DFT results

alpha-quartz SiO2 in P3221, B on Si's site next to Mg on Si's site; HSE06 (remark: B_Si–Mg_Si(-3) may not be converged; shallow levels aren't counted); minimum stable charge -3 e